the lead iridium sulfide PbIr4S8 (C2) was studied in DFT-r2SCAN, where its per-atom electron population of the occupied Pb(6s) states equals 1.9, its band center ε_6s − E_VBM of occupied Pb states equals -8.03 eV, its per-atom electron population of the occupied Pb(6p) states equals 1.6, its per-atom electron population of the occupied Ir(5d) states equals 7.5, its band center ε_5d − E_VBM of occupied Ir states equals -3.17 eV and its per-atom electron population of the occupied S(3p) states equals 4.4.

Within DFT-r2SCAN, Sc2O2S (P-3m1) (temperature: 600 K) is found to have a 50% quantile of the κ_L-weighted phonon frequency distribution of 133 cm^-1 and a 90% quantile of the κ_L-weighted phonon frequency distribution of 284 cm^-1.